Calculations on TaW (Imma, No. 74) with r2SCAN yield a percent a-axis strain at 1% volumetric strain of 0.33, a percent change in lattice parameter b per 1% change in volume of 0.30 and a percent change in lattice parameter c per 1% change in volume of 0.38. With PET-MAD-S 1.6 (machine-learned potential), we obtain for HfSn2Ti3 (P-3m1, No. 164) (ordered P-3m1 structure with 57% unlike-atom pairs) an energy relative to the P-6m2 ordering of -73.78 meV per atom. Calculations on C7H6N2S (P2_1/m, No. 11) with r2SCAN+rVV10 yield a maximum phonon frequency of 3337 cm^-1, a highest zone-centre LO frequency of 3337 cm^-1, a phonon band centre of 1116 cm^-1, a Debye temp. (from avg. phonon frequency) of 2140 K, a max. phononic bandgap width of 1517 cm^-1 and a vibrational energy at 0 K of 207.5 meV per atom. Calculations on PaRu3Ga2 (P-3m1) with r2SCAN yield a ρ × λ (worst axis) of 17.0 ×10⁻¹⁶ Ω m². Calculations on YNi4Pt (F-43m) with r2SCAN yield an avg. Bader vol. (Y) of 12.7 Å³, an avg. Bader vol. (Ni) of 12.1 Å³ and an avg. Bader vol. (Pt) of 20.3 Å³. With r2SCAN, we obtain for melilite-type Ca2Ge2O7Zn a principal EFG component Vzz at the Ca site of -3.23 ×10²¹ V/m², a ηQ(Ca) of 0.42, an abs(CQ) for Ca of 3.19 MHz, a Ca NQR frequency ν_NQR (highest line) of 0.671 MHz, a principal EFG component Vzz at the Zn site of -0.199 ×10²¹ V/m² and a ηQ(Zn) of 0.00. Calculations on p-type carriers in NaPPdS4 (I4/mcm, No. 140) with HSE06 with spin–orbit coupling yield a (PF/τ)_max (300 K) of 4.9 ×10¹⁰ W/(m K² s), a (PF/τ)_max (600 K) of 15 ×10¹⁰ W/(m K² s) and a (PF/τ)_max (900 K) of 25 ×10¹⁰ W/(m K² s). With HSE06, we obtain for In2La4O (100) (I4/mmm, No. 139) (7.3 Å thick) an electronic density of states near the Fermi level (within about 0.2 eV) of 1.039 states/eV per atom. Calculations on Cs4Pb3Sn (P-43n, No. 218) (temperature: 300) with r2SCAN yield a r2SCAN-BTE phonon thermal conductivity at 300 K, maximised over all directions of 0.19 W/m·K, an average lattice thermal conductivity κL at 300 K without isotope scattering (Boltzmann transport equation, r2SCAN) of 0.19 W/m·K, a relative weight of four-phonon processes in the scattering of heat-conducting phonons at 300 K (r2SCAN Boltzmann transport) of 9.0 %, a mean free path above which phonons carry half of the heat at 300 K (Boltzmann transport, r²SCAN) of 20.9 nm, a κL along a at 300 K (BTE, r2SCAN) of 0.19 W/m·K and a κ_lat,b (300 K, BTE, r2SCAN) of 0.19 W/m·K. Calculations on As4BaMg5 (P-3m1, No. 164) (at T = 300 K) with r2SCAN yield a cubic anharmonicity of the forces at classical thermal amplitudes as a percentage of the harmonic term of 20, a percentage of the inverse lifetime of heat-carrying phonons due to four-phonon collisions of 18 and a coherences' conductivity κC as a percentage of total lattice thermal conductivity of 14. With r2SCAN, we obtain for Hf6RuSb2 (P-62m, No. 189) a magnetic moment of 0.00 μB per atom. With PET-MAD-S 1.6 (machine-learned potential), we obtain for HfN2RuTi2 (Pm, No. 6) a V/N of 12.5 Å³ per atom. With r2SCAN, we obtain for double perovskite MgO6Sr2U an enthalpy of formation of -3.31 eV/atom. Calculations on AcCl18KNb6 (R3, No. 146) with r2SCAN+rVV10 yield a V/N of 25.1 Å³ per atom. With r2SCAN, we obtain for forsterite (Mg2O4Si) (Pnma, No. 62) an electronic dielectric permittivity εel (r2SCAN meta-GGA) of 2.72. Calculations on AsCuFeO6 (C2/c, No. 15) (at T = 600 K) with r2SCAN+U yield a median phonon group velocity (heat-carrying modes, κ_max direction) of 3.0 km s⁻¹ and a median τ of heat-carrying phonons along the κ_max direction of 3.8 ps. Calculations on AsCaMgSbSr (Cmc2_1, No. 36) with r2SCAN+rVV10 yield a bulk modulus B0 of 44 GPa. Calculations on Br6CaGe2 (C2/m, No. 12) with HSE06 yield a calculated minimum direct band gap of 3.41 eV and a calculated band gap in the presence of spin-orbit coupling of 3.27 eV. Calculations on Cl6CoCsSb (P312, No. 149) with r2SCAN+U+rVV10 yield a magnetic moment of 0.33 μB per atom. Calculations on SSeSnTl2 (P2_1/m, No. 11) with r2SCAN+rVV10 yield a ⟨q_Bader⟩(Tl) of 0.52 e, a ⟨q_Bader⟩(Sn) of 0.81 e, a ⟨q_Bader⟩(Se) of -0.87 e and a ⟨q_Bader⟩(S) of -0.98 e. With r2SCAN, we obtain for alpha-C3Mg2 (011) (Mg-terminated, with C beneath, from the bulk band edges) a surface ionisation energy of 3.55 eV. With r2SCAN, we obtain for Fe (P6_3/mmc, No. 194) a Fe–Fe nearest-neighbor distance of 2.56 Å. With PBEsol, we obtain for MoZn2Ga (P4/mmm) a lowest zone-centre optic mode frequency (negative when imaginary) of 148.8 cm^-1, a basal-plane resistivity due to electron-phonon scattering at 300 K of 29.00 uOhm cm, a c-axis ρe-ph at 300 K of 47.07 uOhm cm, an electron-phonon mass enhancement parameter λ of 0.795 and a mean free path le of conduction electrons at 300 K of 6.520 nm. Calculations on BaDy2MnO5 (Pnma, No. 62) with r2SCAN+U shifted to the HSE06 gap (remark: 4f levels left out) yield a photon energy hν at the 1 per micron onset of direct absorption of 4.35 eV, a calculated optical absorption onset relative to Eg of 1.47 eV, a photon energy hν at the 10 per micron onset of direct absorption of 5.32 eV, a direct optical absorption coefficient α at λ = 589 nm of 0.00 per μm and an ideal solar cell efficiency η (thickness L = 0.5 μm, direct absorption) of 0.5 %.